Within r2SCAN+D3(BJ)-ATM, WGeSi (space group I4mm) is found to have a volume of the conventional unit cell of 84.58 Å³, a number of atoms in the cell of 6 and a volume per atom of 14.10 Å³. Within PET-OMat-S (machine-learned potential), Ti$_3$Zr$_3$C$_4$ (space group P3m1, No. 156) is found to have a unit cell volume (10 atoms) of 142.5 Å³. ZrAu6Zn5 (space group Cmmm) was studied in DFT (r2SCAN), where its unit cell volume equals 395.5 Å³ and its number of formula units Z equals 2. AuCo$_4$Ta (space group F$\bar{4}$3m, No. 216) was studied in MACE-MPA-0 (machine-learned potential), where its unit-cell volume equals 306.0 Å³ and its number of atoms in the cell equals 24. Within DFT (r2SCAN), TaSe$_4$ (space group P4/mcc, No. 124) is found to have a unit cell volume of 229.1 Å³, a number of formula units Z of 2 and a volume per atom of 22.91 Å³. Within TPSS, BaSrCl4 (space group P4/mmm) is found to have a cell volume (6 atoms) of 187.8 Å³. Within r2SCAN+rVV10, ZrRbCl$_5$ (space group C2/m, No. 12) is found to have a cell volume V of 388.2 Å³ and a number of atoms in the cell of 14. Within DFT (r2SCAN), Co$_4$Sc$_3$P$_4$ (space group Immm, No. 71) is found to have a volume of the unit cell of 287.8 Å³ and a number of formula units Z of 2. Within DFT-PBEsol, Zn$_4$SrSi$_3$ (space group P4/mmm, No. 123) is found to have a volume of the conventional unit cell of 141.5 Å³, a number of atoms in the cell of 8 and a volume per atom of 17.69 Å³. Al$_2$AgSc$_3$ (space group P4/mmm, No. 123) was studied in DFT-PBEsol, where its cell volume (Z = 1) equals 114.4 Å³. Within DFT (r2SCAN), Mo$_3$WC$_4$ (space group Pmm2, No. 25) is found to have a conventional cell volume of 82.87 Å³ and a number of formula units Z of 1. Within DFT-PBE, MoSnLi$_2$O$_6$ (space group R3, No. 146) is found to have a cell volume (hexagonal axes, 30 atoms) of 321.4 Å³ and a volume per atom of 10.71 Å³. Within DFT (r2SCAN), famatinite (Cu$_3$SbS$_4$) is found to have a unit cell volume of 309.8 Å³ and a number of atoms in the cell of 16. Within DFT-PBEsol, Lu$_2$TeSeH$_2$ (space group P$\bar{6}$m2, No. 187) is found to have a unit-cell volume (Z = 1) of 97.20 Å³ and a volume per atom of 16.20 Å³. Within DFT-PBEsol, InAlSc (space group F$\bar{4}$3m, No. 216) is found to have a volume of the conventional unit cell (12 atoms) of 267.7 Å³. ZrAsS (space group Immm, No. 71) was studied in DFT (LDA), where its unit-cell volume equals 218.6 Å³, its number of atoms in the cell equals 12 and its volume per atom equals 18.22 Å³.